Li2AgUSe4 (space group P2/m) by r²SCAN -> magnetic moment 0.0 μB/atom